Computed values

Q: What does r²SCAN give for thorium manganese aluminum silicide (ThMn<sub>2</sub>Al<sub>2</sub>Si) [Cmmm, orthorhombic] (remark: the magnetic order is undecided)?
A: The net spin moment is 1.01 μB/atom.

Task: estimate the r²SCAN result for AgMnTeI [Cc].
Answer: net spin moment 0.00 μB/atom

Q: What does GGA-PBEsol give for sodium calcium nitride (NaCa<sub>3</sub>N) [P3m1, trigonal]?
A: The net spin moment is 0.00 μB/atom.

Task: estimate the r²SCAN+rVV10 result for Tl<sub>2</sub>Mg(CO<sub>3</sub>)<sub>2</sub> [R-3, rhombohedral].
Answer: net spin moment 0.00 μB/atom

Q: What does r²SCAN give for lanthanum yttrium germanide (LaY<sub>2</sub>Ge) [Cmcm, orthorhombic]?
A: The net spin moment is 0.57 μB/atom.

Task: estimate the r²SCAN+rVV10 result for lithium copper arsenide (Li<sub>2</sub>CuAs) [F-43m, cubic].
Answer: net spin moment 0.00 μB/atom

Task: estimate the r²SCAN result for W<sub>2</sub>O<sub>5</sub> (tungsten pentoxide) [C2/c, monoclinic].
Answer: net spin moment 0.00 μB/atom

Q: What does r²SCAN+rVV10 give for Tl<sub>2</sub>SiSe<sub>3</sub> [P-1, triclinic]?
A: The net spin moment is 0.00 μB/atom.

Task: estimate the r²SCAN result for NaZnInTe3 [Cc].
Answer: net spin moment 0.00 μB/atom

Task: estimate the r²SCAN+rVV10 result for sodium cobalt aluminum oxide (Na<sub>5</sub>Co<sub>2</sub>Al<sub>3</sub>O<sub>10</sub>) [R-3m, rhombohedral].
Answer: net spin moment 0.00 μB/atom

Q: What does r²SCAN give for BaCaPb intermetallic [P6<sub>3</sub>/mmc, hexagonal]?
A: The net spin moment is 0.00 μB/atom.

Task: estimate the r²SCAN result for lithium aluminum carbide (LiAlC) [P6<sub>3</sub>mc, hexagonal].
Answer: net spin moment 0.00 μB/atom

Q: What does r²SCAN+rVV10 give for Ca(OH)Cl (calcium hydroxychloride) [P6<sub>3</sub>mc, hexagonal]?
A: The net spin moment is 0.00 μB/atom.

Q: What does GGA-PBE give for osmium phosphide (Os<sub>2</sub>P) [Fm-3m, cubic]?
A: The net spin moment is 0.00 μB/atom.

Q: What does HSE give for SrCaZnBiAs [Ima2, orthorhombic]?
A: The net spin moment is 0.00 μB/atom.

Task: estimate the r²SCAN result for Sc<sub>2</sub>Si<sub>2</sub>B [Cmmm, orthorhombic].
Answer: net spin moment 0.00 μB/atom

Task: estimate the r²SCAN result for MoO(OH) [Pmn2<sub>1</sub>, orthorhombic].
Answer: net spin moment 0.00 μB/atom

Task: estimate the r²SCAN result for scandium hafnium vanadium silicide (ScHfV<sub>2</sub>Si<sub>2</sub>) [P-3m1, trigonal].
Answer: net spin moment 0.00 μB/atom

Q: What does r²SCAN give for lanthanum zirconium titanium oxide (La<sub>2</sub>ZrTiO<sub>6</sub>) [P2<sub>1</sub>/c, monoclinic]?
A: The net spin moment is 0.00 μB/atom.

Task: estimate the r²SCAN result for thorium ruthenium boride (ThRu<sub>2</sub>B<sub>2</sub>) [Fddd, orthorhombic].
Answer: net spin moment 0.00 μB/atom

Q: What does r²SCAN give for In<sub>2</sub>Ti<sub>3</sub>TeO<sub>12</sub> [P1, triclinic]?
A: The net spin moment is 0.00 μB/atom.

Task: estimate the r²SCAN+rVV10 result for TcRh intermetallic [P-6m2, hexagonal].
Answer: net spin moment 0.00 μB/atom

Q: What does r²SCAN give for PbLaO<sub>2</sub>Cl [P2<sub>1</sub>/m, monoclinic]?
A: The net spin moment is 0.00 μB/atom.

Task: estimate the r²SCAN result for HfNiBC [P4/nmm, tetragonal].
Answer: net spin moment 0.00 μB/atom

Q: What does r²SCAN give for G-phase Ti<sub>6</sub>Co<sub>16</sub>Si<sub>7</sub>?
A: The net spin moment is 0.00 μB/atom.

Q: What does GGA-PBEsol give for strontium hafnium iron oxide (Sr<sub>2</sub>HfFeO<sub>6</sub>) [Fm-3m, cubic] (under biaxial strain of +1.6% in the (001) plane)?
A: The net spin moment is 0.20 μB/atom.

Task: estimate the r²SCAN result for Cu<sub>3</sub>Fe<sub>3</sub>Ge<sub>2</sub>S<sub>10</sub> [P1, triclinic].
Answer: net spin moment 0.00 μB/atom

Q: What does HSE give for francium sodium actinium chloride (Fr<sub>2</sub>NaAcCl<sub>6</sub>) [R-3, rhombohedral]?
A: The net spin moment is 0.00 μB/atom.

Task: estimate the r²SCAN+rVV10 result for Rb<sub>5</sub>CuO<sub>2</sub>S [P4/mmm, tetragonal].
Answer: net spin moment 0.00 μB/atom

Task: estimate the r²SCAN result for LaNiPbH2 [P63/mmc].
Answer: net spin moment 0.00 μB/atom

Task: estimate the r²SCAN result for TiGeO<sub>4</sub> [P2<sub>1</sub>2<sub>1</sub>2, orthorhombic].
Answer: net spin moment 0.00 μB/atom

Q: What does r²SCAN+D4 give for ZrCl<sub>4</sub> (zirconium tetrachloride) [Fdd2, orthorhombic]?
A: The net spin moment is 0.00 μB/atom.